{"compound": "Ba2IrZnN", "space_group": "P4/mmm, #123", "method": "r²SCAN+rVV10", "Ba 5p orbital occupancy per atom": 6.0, "occupied Ba 5p band center relative to the Fermi level [eV]": -13.72, "Ir 5d orbital occupancy per atom": 7.7, "occupied Ir 5d band center relative to the Fermi level [eV]": -2.86, "Zn 3d orbital occupancy per atom": 10, "occupied Zn 3d band center relative to the Fermi level [eV]": -7.61}
{"compound": "Y3IrS2", "space_group": "I4/mmm, #139", "method": "r²SCAN", "imaginary part of the interband dielectric function at 0.5 eV": 30, "imaginary part of the interband dielectric function at 0.75 eV": 14, "imaginary part of the interband dielectric function at 1 eV": 7.7, "imaginary part of the interband dielectric function at 1.25 eV": 4.1, "imaginary part of the interband dielectric function at 1.5 eV": 2.4, "imaginary part of the interband dielectric function at 2 eV": 5.5}
{"compound": "Au3SiF7", "space_group": "Cm", "method": "LDA", "calculated direct gap E_g,dir [eV]": 0.582}
{"compound": "Ti6Nb2Pd", "space_group": "P-1, #2", "method": "r²SCAN", "resistivity–mean free path product along the worst axis [×10⁻¹⁶ Ω m²]": 28.4}
{"compound": "LiSr4Ta3O12", "space_group": "Im-3m", "method": "GGA-PBEsol", "volume [Å³ per atom]": 12.8}
{"compound": "SnIrS4", "space_group": "P2/m", "method": "r²SCAN+rVV10", "volume [Å³ per atom]": 20.4}
{"compound": "Zn0.978Ca0.022Se", "space_group": "F-43m", "system": "random alloy", "method": "HSE", "calculated E_g (with SOC) [eV]": 2.31, "calculated bowing constant of the band gap [eV]": 1.26}
{"compound": "Ga2Al2N3As", "space_group": "P3m1, #156", "system": "+1% biaxial strain in the (0001) plane", "method": "PET-MAD-S 1.6 (machine-learned potential)", "remark": "without LO-TO splitting", "top zone-centre optical mode [cm⁻¹]": 707}